I4/mmm NbPd3 (001) on top of Pnma CaTiO3 (010) | r²SCAN+rVV10 (remark: this method failed a lab check: work of separation) | work of separation per unit area: 2.65 J/m^2
In2Cu3NiHf2 (P3m1) | r²SCAN | calculated Eg (with SOC): 0.00 eV
C2H3N5O2 (P2_12_12_1) | HSE06 | calculated band gap Eg: 5.00 eV
RhCaSbO6 (P-31c) | r²SCAN | bulk/shear modulus ratio: 2.55 | longitudinal speed of sound: 5.75 km/s | transverse sound velocity: 2.92 km/s | mean sound speed: 3.27 km/s | ΘD: 414 K | theoretical minimum κL: 1.2 W m⁻¹ K⁻¹
ZrRhLi4O6 (C2) | r²SCAN | energy above the hull (EAH): 29 meV atom⁻¹ | crystal binding energy relative to isolated atoms: 5.12 eV/atom | crystal density: 4.63 g cm⁻³
K3GdGe3O10H2 (Pnma) | r²SCAN | effective density of states at the valence band edge at 300 K: 2.7e+20 cm^-3 | splitting between the top valence band and the next same-spin band: 0.00 eV | magnitude of the VBM offset between spin channels: 0.22 eV
Nb3Y11O24 (P1) | r²SCAN shifted to the HSE06 gap | direct optical absorption onset E_onset at 1 μm⁻¹: 4.88 eV | calculated offset of the absorption onset above the band gap: 0.07 eV | direct optical absorption onset E_onset at 10 μm⁻¹: 5.32 eV | α at 589 nm (direct transitions only): 0.00 per μm | maximum theoretical PV efficiency for a 0.5-micrometer-thick absorber (direct absorption only): 0.0 %
ThCu2Ba2S5 (C2/m) | r²SCAN | formation energy per atom: -1.81 eV/atom
La3Tl2Sn5 (Cmmm) | r²SCAN | bare intraband plasma frequency ħω_p: 3.98 eV | minimum unscreened plasma energy over polarizations: 3.09 eV | energy of the lowest plasmon mode: 12.31 eV | Q_LSP (−ε′/ε″) at 633 nm: 0.42 | opaque-surface solar absorptance α_sol: 35 % | daylight transmittance of a 10 nm film: 23 %
TaMoRuIr5 (Pmm2) | r²SCAN | crystal density: 19.01 g cm⁻³ | mean nearest-neighbor separation: 2.711 Å | a-axis lattice constant: 3.871 Å | b: 3.896 Å | c-axis lattice parameter: 7.756 Å | average nearest-neighbor distance at the 12-coordinate Ir site: 2.746 Å
GaAlIn4P2As4 (Cm), ε_biax = +1.5% in the (001) plane, all other strains zero | HSE06 | lowest zone-centre optic mode frequency (negative when imaginary): 50.55 cm^-1
W4S6TeSe (Cm) | rVV10 | cell volume per atom: 20.1 A^3/atom
Ba2AgAl4Ge3 (P-4m2) | r²SCAN | average interband ε₂ between 800 and 2500 nm: 32
GaMg3Ca4 (P4/mmm) | r²SCAN (remark: metallic, and in good metals electrons carry most of the heat) | bulk/shear modulus ratio: 1.73 | longitudinal speed of sound: 4.93 km/s | transverse sound velocity: 2.82 km/s | mean sound speed: 3.13 km/s | ΘD: 302 K | theoretical minimum κL: 0.62 W m⁻¹ K⁻¹
Th3La2 (R-3m) | r²SCAN+rVV10 | net spin moment: 0.00 μB per atom
AlCuPdZr (P-3m1) | r²SCAN | average volume of zirconium atoms by Bader partitioning: 14.2 Å³ | average volume of palladium atoms by Bader partitioning: 22.7 Å³ | average volume of copper atoms by Bader partitioning: 18.2 Å³ | average volume of aluminum atoms by Bader partitioning: 9.8 Å³
Sc2Ge2O7 (P21/m), (11-1) surface | r²SCAN+rVV10 | surface energy: 1.19 J/m^2
beta-Ga2O3, N incorporated on the O sublattice adjacent to a Li interstitial | PBE0 | (+/2+) defect level above the top of the valence band: 1.79 eV | (0/+) defect level above the top of the valence band: 2.33 eV
LaIr6Sn4 (P-6m2) | r²SCAN | G: 59.7 GPa | elastic modulus: 162 GPa | Poisson's ratio σ: 0.36 | crystal density: 14.3 g cm⁻³ | bulk modulus: 188 GPa | elastic anisotropy (universal index): 0.03
Sc4CP2 (Pbam), (100) surface, 12.9 Å film | HSE06 | calculated band gap Eg: 0.00 eV
LaCaSrSbO6 (Pc) | r²SCAN | stiffness coefficient c46: 5.8 GPa
NaCaOF (P4/mmm) | HSE06 | calculated band gap Eg: 5.16 eV
Zr3Cu2 (I4/mmm) | r²SCAN | unscreened plasma frequency: 4.08 eV | Fermi velocity vF (rms): 4.05 ×10⁵ m/s | bulk resistivity × electron mean free path: 12.7 ×10⁻¹⁶ Ω m² | ħω_p,min: 2.79 eV | ħω_p (max): 4.59 eV | ρ × λ (best axis): 9.99 ×10⁻¹⁶ Ω m²
AlMnMoC (P-3m1) | r²SCAN | average QTAIM charge of Mo: 0.24 e | average QTAIM charge of Mn: 0.56 e | average QTAIM charge of Al: 0.60 e | average QTAIM charge of C: -1.39 e
rhombohedral TiBaO3 | r²SCAN | hole polaron binding energy (Fröhlich model): 258 meV | Fröhlich binding energy for electrons: 221 meV
AuAgPt8 (P2/m) | HSE06 | formation energy per atom: -0.01 eV/atom
CrInO4F (C2/m) | HSE06 | calculated minimum direct band gap: 3.93 eV | calculated Eg (with SOC): 3.82 eV
HfCo2Ge2 (I4/mmm) | r²SCAN | a-axis lattice constant: 3.776 Å | c-axis lattice parameter: 9.935 Å | crystal density: 10.35 g cm⁻³ | mean nearest-neighbor separation: 2.410 Å | mean interatomic distance between hafnium and its 16 nearest neighbouring atoms: 3.024 Å
Ga2Se5 (I4/m), holes | HSE06 + SOC | 300 K Seebeck coefficient when doped to 1e+18 carriers per cubic centimeter: 663 uV/K | 300 K Seebeck coefficient when doped to 1e+19 carriers per cubic centimeter: 465 uV/K | 300 K Seebeck coefficient when doped to 1e+20 carriers per cubic centimeter: 271 uV/K | 300 K Seebeck coefficient when doped to 1e+21 carriers per cubic centimeter: 92 uV/K
Mn2B (I4/mcm), on the lattice of Co2B | HSE06 | lowest zone-centre optic mode frequency (negative when imaginary): -127.2 cm^-1
RbVS2O8 (R-3), 300 K | r²SCAN+U | median speed of the phonons responsible for heat conduction along the hardest heat-flow direction: 1.6 km/s | median lifetime of heat-carrying phonons along the direction of lowest thermal conductivity: 5.7 ps
GaPd2Mg2Sc (Pmc2_1) | r²SCAN | formation energy per atom: -0.66 eV/atom